Calculated properties

When La3Ni2S6 [I4/mmm] is calculated with HSEsol, the cell volume (22 atoms) is 468.3 Å³.